We ran r2SCAN on SrAg2SiSe2S2 (space group C2) and found that its elastic stiffness C11 is 66.7 GPa, its elastic stiffness C12 is 42.0 GPa, its elastic stiffness C13 is 23.0 GPa, its elastic stiffness C22 is 100 GPa, its elastic stiffness C23 is 37.6 GPa and its elastic stiffness C33 is 56.4 GPa.

We ran r²SCAN+rVV10 on Mn2TaSe6 (space group C2/m, No. 12) and found that its elastic stiffness C11 is 44.2 GPa, its elastic stiffness C12 is 12.1 GPa, its elastic stiffness C13 is 29.6 GPa, its elastic stiffness C22 is 112 GPa, its elastic stiffness C23 is 24.2 GPa and its elastic stiffness C33 is 77.8 GPa.

When Mg3MnSe4 (space group Pmn2_1, No. 31) is calculated with r²SCAN+rVV10, the elastic stiffness C11 is 74.8 GPa, the elastic stiffness C12 is 44.0 GPa, the elastic stiffness C13 is 38.2 GPa, the elastic stiffness C22 is 74.7 GPa, the elastic stiffness C23 is 38.2 GPa and the elastic stiffness C33 is 77.5 GPa.

When Mo5Ge3 (space group I4/mcm, No. 140) is calculated with r2SCAN, the elastic stiffness C11 is 391 GPa, the elastic stiffness C12 is 180 GPa, the elastic stiffness C13 is 143 GPa, the elastic stiffness C33 is 371 GPa, the elastic stiffness C44 is 92.9 GPa and the elastic stiffness C66 is 118 GPa.

When Ba2IrPtSn4 (space group Amm2, No. 38) is calculated with r2SCAN, the elastic stiffness C11 is 101 GPa, the elastic stiffness C12 is 69.0 GPa, the elastic stiffness C13 is 36.4 GPa, the elastic stiffness C22 is 120 GPa, the elastic stiffness C23 is 39.2 GPa and the elastic stiffness C33 is 74.7 GPa.

When moganite (silicon dioxide) (space group C2/c, No. 15) is calculated with r2SCAN, the elastic stiffness C11 is 85.5 GPa, the elastic stiffness C12 is 6.8 GPa, the elastic stiffness C13 is 4.9 GPa, the elastic stiffness C22 is 62.0 GPa, the elastic stiffness C23 is -8.6 GPa and the elastic stiffness C33 is 89.1 GPa.

We ran r²SCAN+U on Ag2PdCr2O6 (space group C2/m, No. 12) and found that its elastic stiffness C11 is 218 GPa, its elastic stiffness C12 is 71.9 GPa, its elastic stiffness C13 is 68.9 GPa, its elastic stiffness C22 is 215 GPa, its elastic stiffness C23 is 70.7 GPa and its elastic stiffness C33 is 262 GPa.

We ran r2SCAN on silver dithionate (space group P2_1/c, No. 14) and found that its elastic stiffness C44 is 7.2 GPa, its elastic stiffness C55 is 5.5 GPa, its elastic stiffness C66 is 4.4 GPa, its elastic stiffness C15 is 2.1 GPa, its elastic stiffness C25 is 3.6 GPa and its elastic stiffness C35 is -1.0 GPa.

When GeRuSe (space group Pmn2_1, No. 31) is calculated with r2SCAN, the elastic stiffness C11 is 236 GPa, the elastic stiffness C12 is 88.6 GPa, the elastic stiffness C13 is 38.4 GPa, the elastic stiffness C22 is 271 GPa, the elastic stiffness C23 is 93.3 GPa and the elastic stiffness C33 is 316 GPa.

When Gd2ZrO5 (space group Cmcm, No. 63) is calculated with r2SCAN, the elastic stiffness C44 is 57.0 GPa, the elastic stiffness C55 is 60.9 GPa and the elastic stiffness C66 is 11.9 GPa.

We ran r²SCAN+rVV10 on chlorobenzoic acid (space group P2_1, No. 4) and found that its elastic stiffness C11 is 17.6 GPa, its elastic stiffness C12 is 9.4 GPa, its elastic stiffness C13 is 6.4 GPa, its elastic stiffness C22 is 20.8 GPa, its elastic stiffness C23 is 9.5 GPa and its elastic stiffness C33 is 43.5 GPa.

When KZn4Sb3O12 (space group R3, No. 146) is calculated with r2SCAN, the elastic stiffness C15 is -10.3 GPa.

When Y6Ge2PS3 (space group C2/m, No. 12) is calculated with r2SCAN, the elastic stiffness C11 is 178 GPa, the elastic stiffness C12 is 32.7 GPa, the elastic stiffness C13 is 31.5 GPa, the elastic stiffness C22 is 151 GPa, the elastic stiffness C23 is 61.7 GPa and the elastic stiffness C33 is 151 GPa.

When NiN2Se2 (space group C2/m, No. 12) is calculated with r²SCAN+rVV10, the elastic stiffness C44 is 3.3 GPa, the elastic stiffness C55 is 4.6 GPa, the elastic stiffness C66 is 34.3 GPa, the elastic stiffness C15 is -0.6 GPa, the elastic stiffness C25 is 1.2 GPa and the elastic stiffness C35 is -1.0 GPa.

When Zr2Ta3Ge4 (space group P2_1/c, No. 14) is calculated with r2SCAN, the elastic stiffness C11 is 305 GPa, the elastic stiffness C12 is 127 GPa, the elastic stiffness C13 is 93.0 GPa, the elastic stiffness C22 is 314 GPa, the elastic stiffness C23 is 91.7 GPa and the elastic stiffness C33 is 324 GPa.

We ran r2SCAN on Y2Cu2In3 (space group C2/m, No. 12) and found that its elastic stiffness C11 is 123 GPa, its elastic stiffness C12 is 56.2 GPa, its elastic stiffness C13 is 51.1 GPa, its elastic stiffness C22 is 122 GPa, its elastic stiffness C23 is 65.8 GPa and its elastic stiffness C33 is 124 GPa.

When AgCuScF6 (space group C2/c, No. 15) is calculated with r2SCAN, the elastic stiffness C44 is 13.8 GPa, the elastic stiffness C55 is 12.7 GPa, the elastic stiffness C66 is 15.6 GPa, the elastic stiffness C15 is 3.2 GPa, the elastic stiffness C25 is -8.1 GPa and the elastic stiffness C35 is -0.1 GPa.

We ran r2SCAN on CaRhAl (space group Pnma) and found that its elastic stiffness C44 is 47.5 GPa, its elastic stiffness C55 is 31.7 GPa and its elastic stiffness C66 is 29.2 GPa.

When Ca2Au2Al3 (space group C2/m, No. 12) is calculated with r2SCAN, the elastic stiffness C44 is 59.0 GPa, the elastic stiffness C55 is 31.3 GPa, the elastic stiffness C66 is 36.6 GPa, the elastic stiffness C15 is 12.3 GPa, the elastic stiffness C25 is -2.0 GPa and the elastic stiffness C35 is 16.3 GPa.

When MnScInF6 (space group P312, No. 149) is calculated with r²SCAN+U, the elastic stiffness C11 is 71.5 GPa, the elastic stiffness C12 is 46.5 GPa, the elastic stiffness C13 is 22.9 GPa, the elastic stiffness C33 is 26.5 GPa, the elastic stiffness C44 is 9.3 GPa and the elastic stiffness C15 is -3.4 GPa.

When Ca3ZnAl3Ge2 (space group P-62m) is calculated with r2SCAN, the elastic stiffness C11 is 110 GPa, the elastic stiffness C12 is 39.0 GPa, the elastic stiffness C13 is 32.3 GPa, the elastic stiffness C33 is 127 GPa and the elastic stiffness C44 is 57.6 GPa.